* tetragonal Ho$_{2}$O$_{8}$PV (No. 119): r²SCAN (remark: 4f levels left out) computed bandgap 3.45 eV
* trigonal LaO$_{6}$SiTa (No. 149): HSE computed bandgap 5.30 eV
* Cd(IO3)2 (I-4): r2SCAN+rVV10 computed bandgap 3.86 eV
* CoO$_{2}$ (cobalt(IV) oxide), sheet, two layers, parallel, O over a deeper O: rev-vdW-DF2 computed bandgap 0.00 eV
* trigonal SSe$_{3}$TaW (No. 156), -3% uniaxial strain along [11-20], other dimensions held: r²SCAN computed bandgap 0.00 eV
* tetragonal HfO$_{6}$Pb$_{2}$Ru (No. 87), +1.2% biaxial strain in the (110) plane: GGA-PBE computed bandgap 0.00 eV
* YAlO3 (R32), +2% biaxial strain in the (0001) plane, other dimensions held: r²SCAN computed bandgap 4.53 eV
* tetragonal InN$_{2}$Sc (No. 123), 1 + 1 superlattice: GGA-PBE computed bandgap 0.64 eV
* rhombohedral CsH$_{3}$Hf$_{2}$O$_{6}$ (No. 146): HSE computed bandgap 5.07 eV
* orthorhombic CdF$_{7}$RbZr (No. 63): HSE computed bandgap 7.54 eV
* rhombohedral DyErLi$_{2}$Se$_{4}$ (No. 166): HSE (remark: 4f levels left out) computed bandgap 2.29 eV
* hexagonal FK$_{2}$PZn (No. 194): HSE computed bandgap 2.08 eV
* cubic KLi$_{3}$Se$_{4}$Ti (No. 215): HSE computed bandgap 3.31 eV
* Na5Cl3I2 (C2/m), +0.5% biaxial strain in the (001) plane: HSE06@PBE computed bandgap 4.37 eV
* NaLiW2N2F8 (P1): HSE computed bandgap 4.13 eV
* Zn2Ga3AlO8 (R-3m), -0.75% biaxial strain in the (0001) plane: GLLB-SC computed bandgap 5.16 eV
* hexagonal BiHg₃Te₄Br (P6₃mc, hexagonal): HSE computed bandgap 1.56 eV
* monoclinic europium oxide hydroxide: r2SCAN+rVV10 computed bandgap 0.35 eV
* rhombohedral AlGaN$_{2}$ (No. 166): GGA-PBE computed bandgap 2.01 eV
* tetragonal BeTe$_{2}$Zn (No. 122): HSE computed bandgap 2.78 eV
* rhombohedral CdF$_{2}$OZn (No. 160): HSE computed bandgap 1.27 eV
* RbAcMo2O8 (I-4m2): HSE computed bandgap 5.29 eV
* cubic ISW (No. 216): HSE computed bandgap 1.98 eV
* orthorhombic Fe$_{3}$GeO$_{6}$ (No. 46): r2SCAN+U computed bandgap 0.00 eV
* alpha-quartz germanium(IV) oxide: HSE06@PBE computed bandgap 5.05 eV; vs experiment: band gap 6.6 eV (hexagonal, quartz type)
* rhombohedral InKS$_{2}$ (No. 166): DD-RSH-CAM with spin-orbit coupling computed bandgap 3.53 eV
* tetragonal B$_{2}$PSb (No. 115), at 6 GPa: PBEsol0 computed bandgap 1.88 eV
* orthorhombic BiTaO$_{4}$ (bismuth orthotantalate) (No. 30): r2SCANh computed bandgap 4.42 eV; vs experiment: BiTaO4 (phase not stated): band gap 2.7 eV
* rock-salt BaS (Fm-3m): DFT-LDA computed bandgap 1.90 eV; vs experiment: band gap 3.78 eV
* orthorhombic FH$_{3}$HgMg (No. 38), at 4 GPa: HSEsol computed bandgap 1.06 eV
* cubic GaIn$_{3}$Pd$_{4}$ (No. 229): GGA-PBEsol computed bandgap 0.00 eV
* tetragonal AlAs$_{2}$B (No. 122): HSEsol computed bandgap 1.32 eV